{"compound": "AgMgGaTe3", "space_group": "Cm", "system": "electrons", "method": "r2SCAN + SOC", "remark": "The undoped crystal's own electrons and holes change the coefficient by 10 μV/K or more up to 10¹⁸ per cm³ at 600 K and up to 10¹⁹ at 900 K, and the second set's often at heavier doping and lower temperature too. Those values hang on the gap, and on giving electrons and holes the same relaxation time. r2SCAN usually makes a gap too narrow. HSE06 gives these bands a gap of 0.97 eV", "Seebeck coefficient at room temperature and a carrier concentration of 1e+18 cm⁻³ [μV/K]": -389, "Seebeck coefficient at room temperature and a carrier concentration of 1e+19 cm⁻³ [μV/K]": -213, "Seebeck coefficient at room temperature and a carrier concentration of 1e+20 cm⁻³ [μV/K]": -84, "Seebeck coefficient at room temperature and a carrier concentration of 1e+21 cm⁻³ [μV/K]": -22}
{"compound": "monoclinic KNaFeCl4", "space_group": "P21, #4", "method": "r2SCAN+U+rVV10", "electron mass parallel to the a-axis [m_e]": 15, "electron m* (∥ b) [m_e]": 26}
{"compound": "Sr3Se2S", "space_group": "Immm", "method": "r2SCAN+rVV10", "bulk elastic modulus [GPa]": 49}
{"compound": "BaPbCl4", "space_group": "P4/mmm", "system": "(101) surface, 8.2 Å film", "method": "HSE06", "surface electron affinity χ [eV]": 3.17}
{"compound": "tetragonal MgRuSn", "space_group": "I4mm, #107", "method": "r2SCAN", "principal EFG component Vzz at the Mg site [×10²¹ V/m²]": -0.13, "Mg-site field-gradient asymmetry parameter": 0.00, "magnitude of CQ(Mg) [MHz]": 0.623, "highest nuclear quadrupole resonance frequency of magnesium [MHz]": 0.187, "principal EFG component Vzz at the Ru site [×10²¹ V/m²]": -7.78, "Ru-site field-gradient asymmetry parameter": 0.00}
{"compound": "cubic Ni2FeS4", "space_group": "Fd-3m, #227", "method": "r2SCAN", "Ni atomic magnetic moment μ(Ni) [μB]": -0.86, "Fe atomic magnetic moment μ(Fe) [μB]": 3.18}
{"compound": "L12 NbRu3", "space_group": "Pm-3m, #221", "method": "r2SCAN", "total e–ph coupling constant": 0.81, "proportion of the total e-ph coupling strength λ carried by the three lowest-lying branches [%]": 34, "Tc [K]": 7.6, "Tc (anisotropic) [K]": 8.2, "McMillan Tc [K]": 7.8, "Allen–Dynes Tc [K]": 8.1, "expt.": "superconducting temperature = 16 K (cubic, synthesised at 10 GPa, 1350 C)"}
{"compound": "monoclinic Rb2BiSbO4", "space_group": "C2, #5", "method": "r2SCAN", "shortest Bi–neighbor distance in the first coordination shell [Å]": 2.086, "longest Bi–X distance (X = first-shell neighbor) [Å]": 2.310}